Calculated properties

compound; symmetry; functional; result
YRuIn; P2_1/m, #11; r²SCAN; "conventional cell volume 379.4 Å³; number of formula units Z 6; volume per atom 21.08 Å³"
ZnAl2Te4; Pc; r2SCAN+rVV10; "conventional cell volume 427.4 Å³; number of formula units Z 2"